First-principles data

According to r2SCAN+U, the sodium scandium plutonium oxide Na2ScPuO6 (R-3, rhombohedral) has an avg. Bader charge (Na) of 0.89 e, an avg. Bader charge (Sc) of 2.13 e, an avg. Bader charge (Pu) of 2.78 e and an avg. Bader charge (O) of -1.11 e. At the DFT-r2SCAN level, the Ti-Mo-Os compound Ti8Mo2Os (C2/m, monoclinic) shows an avg. Bader charge (Ti) of 0.82 e, an avg. Bader charge (Mo) of -1.70 e and an avg. Bader charge (Os) of -3.19 e. At the r2SCAN+U level, Ca1 Mn1 O7 P2 (P-1, triclinic) shows an avg. Bader charge (Ca) of 1.68 e, an avg. Bader charge (Mn) of 1.62 e, an avg. Bader charge (P) of 3.88 e and an avg. Bader charge (O) of -1.58 e. At the r2SCAN+rVV10 level, Ta2WTe6 (C2/m) shows an avg. Bader charge (Ta) of 1.32 e, an avg. Bader charge (W) of 0.51 e and an avg. Bader charge (Te) of -0.52 e. At the DFT-r2SCAN level, the La-Au-Zn-Ga compound La2Au4Zn3Ga (P-4m2, tetragonal) shows an avg. Bader charge (La) of 1.67 e, an avg. Bader charge (Au) of -1.09 e, an avg. Bader charge (Zn) of 0.26 e and an avg. Bader charge (Ga) of 0.24 e. According to DFT-r2SCAN, Ca2CuSn6 (Amm2) has an avg. Bader charge (Ca) of 1.38 e, an avg. Bader charge (Cu) of -0.47 e and an avg. Bader charge (Sn) of -0.38 e. At the DFT-r2SCAN level, the magnesium titanium iridium boride Mg2TiIr5B2 (P4/mbm, tetragonal) shows an avg. Bader charge (Mg) of 1.67 e, an avg. Bader charge (Ti) of 1.56 e, an avg. Bader charge (Ir) of -1.03 e and an avg. Bader charge (B) of 0.12 e. At the DFT-r2SCAN level, As4 Cs6 O28 U5 (P-1, triclinic) shows an avg. Bader charge (Cs) of 0.91 e, an avg. Bader charge (U) of 3.07 e, an avg. Bader charge (As) of 2.81 e and an avg. Bader charge (O) of -1.14 e. According to r2SCAN+rVV10, the gold neptunium iodide AuNpI6 (C2/m, monoclinic) has an avg. Bader charge (Au) of 0.18 e, an avg. Bader charge (Np) of 1.87 e and an avg. Bader charge (I) of -0.34 e. According to r2SCAN+rVV10, Th3P4-type La3Se4 has an avg. Bader charge (La) of 1.72 e and an avg. Bader charge (Se) of -1.29 e. According to DFT-r2SCAN, the Ni-Pd-Pt compound Ni6PdPt12 (R-3, rhombohedral) has an avg. Bader charge (Ni) of 0.47 e, an avg. Bader charge (Pd) of 0.14 e and an avg. Bader charge (Pt) of -0.25 e. At the DFT-r2SCAN level, the yttrium rhodium boride YRh2B2 (Fddd, orthorhombic) shows an avg. Bader charge (Y) of 1.83 e, an avg. Bader charge (Rh) of -0.75 e and an avg. Bader charge (B) of -0.17 e. At the r2SCAN+rVV10 level, Ge3 La6 Se2 Te1 (C2/m, monoclinic) shows an avg. Bader charge (La) of 1.59 e, an avg. Bader charge (Ge) of -1.83 e, an avg. Bader charge (Te) of -1.29 e and an avg. Bader charge (Se) of -1.38 e. At the DFT-r2SCAN level, the K-In compound KIn4 (I4/mmm, tetragonal) shows an avg. Bader charge (K) of 0.76 e and an avg. Bader charge (In) of -0.19 e. At the DFT-r2SCAN level, the thulium cobalt carbide TmCoC (P42/mmc, tetragonal) shows an avg. Bader charge (Tm) of 1.75 e, an avg. Bader charge (Co) of -0.06 e and an avg. Bader charge (C) of -1.69 e. According to DFT-r2SCAN, Dy5Ga3 (I4/mcm) has an avg. Bader charge (Dy) of 1.20 e and an avg. Bader charge (Ga) of -2.00 e. According to r2SCAN+rVV10, the rubidium zinc chloride RbZnCl3 (Cmc21, orthorhombic) has an avg. Bader charge (Rb) of 0.89 e, an avg. Bader charge (Zn) of 1.15 e and an avg. Bader charge (Cl) of -0.68 e. According to DFT-r2SCAN, the Pd-In-Bi compound Pd12InBi3 (P4/mmm, tetragonal) has an avg. Bader charge (Pd) of -0.24 e, an avg. Bader charge (In) of 0.82 e and an avg. Bader charge (Bi) of 0.68 e. According to DFT-r2SCAN, the Y-Cu-Al compound Y2Cu7Al12 (P-3, trigonal) has an avg. Bader charge (Y) of 1.67 e, an avg. Bader charge (Cu) of -2.67 e and an avg. Bader charge (Al) of 1.28 e. At the DFT-r2SCAN level, RbLa2C6O6N6Cl (P63/m) shows an avg. Bader charge (Rb) of 0.91 e, an avg. Bader charge (La) of 2.27 e, an avg. Bader charge (C) of 1.86 e, an avg. Bader charge (O) of -1.30 e, an avg. Bader charge (N) of -1.34 e and an avg. Bader charge (Cl) of -0.76 e. At the DFT-r2SCAN level, SrPd2AsP (I4mm) shows an avg. Bader charge (Sr) of 1.41 e, an avg. Bader charge (Pd) of -0.26 e, an avg. Bader charge (As) of -0.42 e and an avg. Bader charge (P) of -0.47 e. According to DFT-r2SCAN, Br2 I1 Li6 N1 (C2/m, monoclinic) has an avg. Bader charge (Li) of 0.88 e, an avg. Bader charge (N) of -2.49 e, an avg. Bader charge (I) of -0.91 e and an avg. Bader charge (Br) of -0.94 e. At the DFT-r2SCAN level, the Sc-Pd-Sn compound Sc2Pd4Sn3 (P-3m1, trigonal) shows an avg. Bader charge (Sc) of 1.60 e, an avg. Bader charge (Pd) of -0.84 e and an avg. Bader charge (Sn) of 0.06 e. According to DFT-r2SCAN, the lanthanum ruthenium silicide La5RuSi2 (Pbam, orthorhombic) has an avg. Bader charge (La) of 1.14 e, an avg. Bader charge (Ru) of -1.90 e and an avg. Bader charge (Si) of -1.91 e.